Simulation summary

- Pt₆Ti₅W (No. 65): DFT-PBEsol Debye temperature from elastic constants 368.7 K
- PbSe₅Sn₄ (No. 87): DFT (LDA) theoretical bandgap energy 0.0 eV
- chalcopyrite MgSiAs2 (I-42d): DFT-r2SCAN volume 23 Å³/atom
- Co₃S₄(100) surface (No. 227), terminated by a half-occupied layer of Co, with 2 S beneath: DFT-r2SCAN γ_surf 0.9 J/m^2
- Sc3Mg3Pd2Au (P-62m): DFT-r2SCAN number of electrons in occupied 3d states per Sc atom 1.8, Sc 3d-band center vs. E_F (occupied states) -1.77 eV, number of electrons in occupied 4d states per Pd atom 9.4, Pd 4d-band center vs. E_F (occupied states) -3.53 eV, number of electrons in occupied 5d states per Au atom 9.7, Au 5d-band center vs. E_F (occupied states) -5.59 eV
- BaCaSn (No. 62), temperature: 600, carriers: holes, doping: 19: r2SCAN's bands with HSE06's correction to the gap (with spin-orbit coupling) theoretical electronic band gap E_g with SOC included 0.59 eV
- CoHfPt₂ (No. 139): DFT-r2SCAN minimum hafnium–cobalt bond distance d_min 2.79 angstrom, shortest Pt–Pt distance 2.79 angstrom
- Cu₂GeSe₄Sr (No. 23): DFT-r2SCAN selenium electric field gradient (V_zz) 29.4 ×10²¹ V/m², η of the EFG at Se 0.47
- CsK₂MnSe₄ (No. 121), uud spin arrangement: DFT-r2SCAN largest atomic spin magnetic moment 2.346 μ_B, energy relative to the ferromagnetically initialized state -2.031 meV per Mn atom
- F₃Sb (No. 40): MACE-MPA-0+D3(BJ) (machine-learned potential) lowest zone-center optical phonon frequency (negative if imaginary) 63.95 cm-1
- CsLiO₄S (No. 62), holes: HSE06+SOC maximum S²σ/τ at 300 K 10 ×10¹⁰ W/(m K² s), maximum S²σ/τ at 600 K 13 ×10¹⁰ W/(m K² s), maximum S²σ/τ at 900 K 13 ×10¹⁰ W/(m K² s)
- AuZn₃Zr (No. 11): DFT-r2SCAN elastic stiffness constant C44 90.6 GPa, elastic stiffness constant C55 47.2 GPa, elastic stiffness constant C66 53.6 GPa, elastic stiffness constant C15 5.1 GPa, elastic stiffness constant C25 3.0 GPa, elastic stiffness constant C35 -2.0 GPa
- NaAgO (I4/mmm): DFT-r2SCAN Fröhlich α_e 0.96, large electron polaron binding energy 44.5 meV, Fröhlich polaron mass for electrons 0.715 mₑ, hole Fröhlich coupling constant α 2.31, E_b of the large hole polaron 110.4 meV
- Ru₂V₂Y (No. 139): DFT-r2SCAN intensity reflection coefficient at 450 nm 53 %, intensity reflection coefficient at 550 nm 49 %, intensity reflection coefficient at 633 nm 49 %, intensity reflection coefficient at 650 nm 49 %
- GeNi₂Sc₂ (No. 15): DFT-r2SCAN elastic stiffness constant C44 49.6 GPa, elastic stiffness constant C55 55.2 GPa, elastic stiffness constant C66 53.7 GPa, elastic stiffness constant C15 -18.5 GPa, elastic stiffness constant C25 11.7 GPa, elastic stiffness constant C35 -16.1 GPa
- BaO₁₁P₄ (No. 14): DFT-r2SCAN CBM effective mass 0.61 mₑ